DFT results

RbFe2Se3 (Cmcm), 300 K
functional: r²SCAN+rVV10
lattice thermal conductivity within one 100 nm grain (a): 0.50 W/(m K)
lattice thermal conductivity within one 100 nm grain (b): 0.36 W/(m K)
lattice thermal conductivity within one 100 nm grain (c): 2.2 W/(m K)